formula; symmetry; method; result
LiPuN2 (lithium plutonium nitride); I41/amd; r2SCAN; formation energy -1.10 eV per atom
intermetallic Y2ScZn2; P4/mbm; r2SCAN; mean spins with what they induce (Sc) 0.57 μB
intermetallic MoCrNiRh; Pmmm; r2SCAN; "states at the Fermi level per eV per atom of its element (Mo 4d) 0.56; states at the Fermi level per eV per atom of its element (Cr 3d) 0.80; states at the Fermi level per eV per atom of its element (Ni 3d) 0.52; states at the Fermi level per eV per atom of its element (Rh 4d) 0.57"
PBr7; Pnma; r2SCAN+rVV10; "mean Bader basin volume (P) 12.6 Å³; mean Bader basin volume (Br) 34.9 Å³"
BiZnF5 (bismuth zinc fluoride); C2/c; r2SCAN; "electron mass (along c) 0.44 m_e; electron mass (normal to the bc plane) 0.87 m_e; electron mass (along b) 1.0 m_e"
intermetallic HfRh5Al4; P4/mmm; r2SCAN; "plasma frequency 4.28 eV; rms Fermi velocity 6.58 ×10⁵ m/s; resistivity times mean free path 19.7 ×10⁻¹⁶ Ω m²; lowest plasma frequency 4.24 eV; highest plasma frequency 4.29 eV; resistivity times mean free path along best axis 18.9 ×10⁻¹⁶ Ω m²"
Cd3Zn2TeSe4; Imm2; HSE06+SOC; undoped Seebeck coefficient (900 K) -417 μV/K
Nb5Te (niobium telluride); Cmmm; r2SCAN; "unscreened plasma energy of free electrons 3.95 eV; least unscreened plasma energy over polarisations 3.72 eV; lowest plasmon 20.93 eV; plasmonic quality −ε1/ε2 at 633 nm 0.09; sunlight absorbed by an opaque piece 38 %; daylight through a 10 nm film 18 %"